First-principles data

Within rVV10, the Zn_Ge defect in orthorhombic CuGeO3 (1/8 substitution) (remark: not the ground state) is found to have a calculated energy gap between occupied and unoccupied states of 0.056 eV. NbO5Ru in No. 2 was studied in HSE06+D3, where its calculated energy band gap equals 1.82 eV. Within PET-MAD-S 1.6 (machine-learned potential), Cu5Au in C2/m is found to have an average volume per atom of 12.6 Å^3/atom. Be2P2Sr in No. 139 was studied in a search for surface states (r2SCAN), where its calculated extent of unoccupied surface states into the band gap equals 0.00 eV, its calculated in-gap extent of occupied surface states above the bulk VBM equals 0.02 eV and its calculated energy range of the band gap covered by surface states equals 0.02 eV. Within AM05, AlCoGaY in No. 36 is found to have a calculated energy band gap of 0.00 eV. AsRuSb in No. 31 was studied in r²SCAN, where its energy offset between the first and second valence bands equals 0.00 eV. Within r²SCAN, CuPPtS2 in No. 36 is found to have an arithmetic mean of the Voigt and Reuss shear moduli of 55.29 GPa, a modulus of elasticity (Hill average) of 145.2 GPa, a Hill-averaged Poisson ratio of 0.313, a polycrystalline longitudinal sound velocity of 5.356 km s⁻¹, an isotropic aggregate VS of 2.793 km s⁻¹ and a Debye characteristic temperature from elastic data of 364.9 K. Mg2O6ScTa in No. 146 was studied in r²SCAN, where its lattice vibrational free energy at 50 K equals 71 meV per atom, its lattice vibrational free energy at 100 K equals 70 meV per atom, its lattice vibrational free energy at 200 K equals 64 meV per atom, its lattice vibrational free energy at 298 K equals 51 meV per atom, its lattice vibrational free energy at 600 K equals -26 meV per atom and its lattice vibrational free energy at 1000 K equals -182 meV per atom. MnAgAu2 in I-4m2 was studied in r²SCAN, where its ⟨q_Bader⟩(Mn) equals 1.01 e, its ⟨q_Bader⟩(Ag) equals 0.04 e and its ⟨q_Bader⟩(Au) equals -0.52 e. CaGeTe2 in No. 6 was studied in r2SCAN and r2SCAN+rVV10 (remark: signs depend on the cell's orientation), where its clamped-ion electro-optic coefficient r62 equals -11.3 pm/V, its clamped-ion electro-optic coefficient r33 equals 9.81 pm/V, its clamped-ion electro-optic coefficient r11 equals -5.67 pm/V, its clamped-ion electro-optic coefficient r21 equals -8.60 pm/V, its clamped-ion electro-optic coefficient r31 equals 0.33 pm/V and its clamped-ion electro-optic coefficient r13 equals -0.38 pm/V. Within HSE, the CuInSe4Sn(001) surface in No. 82 (a half layer of Sn termination above 2 Se, from the bulk band edges) is found to have a surface ionization energy of 5.47 eV. Within GGA-PBEsol, Ru3V2 in No. 139 is found to have a lowest zone-centre optic mode frequency (negative when imaginary) of 91.76 cm^-1.